DFT results

Calculations on cubic Ba3GeO (space group #221) with LDA yield a cell volume (5 atoms) of 145.2 Å³.

Calculations on orthorhombic Sc3Bi2Se (space group #70) with r2SCAN yield a cell volume of 2381 Å³ and a number of formula units Z of 16.

Calculations on tetragonal Ga2S2Te (space group #109) with PBEsol yield a cell volume (Z = 4) of 508.8 Å³.

With OFR2, we obtain for monoclinic AgZnGaSe3 (space group #8) a cell volume of 283.7 Å³, a number of formula units Z of 2 and a volume per atom of 23.64 Å³.

With SevenNet-l3i5 (machine-learned potential), we obtain for tetragonal HfTiZn2 (space group #123) (remark: doubtful: it relaxed to a cell whose proportions differ from the given one's by over 8%) a cell volume of 68.16 Å³, a number of formula units Z of 1 and a volume per atom of 17.04 Å³.

Calculations on SrCu2O2 (space group I41/amd) with r2SCAN yield a cell volume of 292.6 Å³, a number of atoms in the cell of 20 and a volume per atom of 14.63 Å³.

With PBE, we obtain for Ba2NaReO6 (space group Fm-3m) a cell volume (40 atoms) of 592.2 Å³.

With revPBE, we obtain for fluorite-type PtSn2 (space group Fm-3m) a cell volume of 284.5 Å³ and a number of atoms in the cell of 12.